Q: What does r²SCAN give for Y3C5 (P4/mmm)?
A: The cell volume V (Z = 1) is 119.7 Å³ and the volume per atom is 14.96 Å³.

Q: What does MACE-MPA-0 (machine-learned potential) give for TaBa2KO5 (Immm)?
A: The unit cell volume is 331.7 Å³, the number of formula units Z is 2 and the volume per atom is 18.43 Å³.